DFT results

Compound  Space group  Case  Functional  Result  experiment
Ta2N  P-3m1  -  r²SCAN  formation enthalpy -0.9 eV/atom  Ta2N (phase not stated): formation enthalpy = -65.2 kcal/mol (298 K)
UPt2  Cmcm  -  r²SCAN  mean density of states in a window of roughly ±0.2 eV centred on EF 0.891 states/eV per atom; DOS spin polarization near EF 43.54 %; largest atomic spin magnetic moment 1.905 μB  -
intermetallic TaFe2Ni  #123  at 2.5 GPa  PET-OMat-S (machine-learned potential)  lowest zone-center optical phonon frequency (negative if imaginary) 160.6 1/cm  -
magnesium gallium phosphide MgGa2P2  #194  -  r²SCAN  volume 19 Å³ per atom  -